DFT results

At the r2SCAN level, Sc4FeBi in C2/c shows a magnitude of ms(Sc) with SOC of 0.34 Bohr magnetons, a magnitude of ms(Fe) with SOC of 1.92 Bohr magnetons and a net spin moment μS from a spin-orbit calculation of 0.84 μB per formula unit.
At the r²SCAN+rVV10 level, CeTh3Bi4 in Cmmm shows a magnitude of ms(Ce) with SOC of 1.06 Bohr magnetons and a net spin moment μS from a spin-orbit calculation of 1.19 μB per formula unit.
According to r²SCAN+U, LiCaWF8 in I-4 has a magnitude of ms(W) with SOC of 0.50 Bohr magnetons and a net spin moment μS from a spin-orbit calculation of 0.99 μB per formula unit.
At the r²SCAN+U level, Rb2KNpF8 in I-4m2 shows a magnitude of ms(Np) with SOC of 1.69 Bohr magnetons and a net spin moment μS from a spin-orbit calculation of 1.89 μB per formula unit.